Computed values

1. cubic lead hafnate: r2SCAN meta-GGA unit-cell volume (5 atoms) 69.42 Å³, volume per atom 13.88 Å³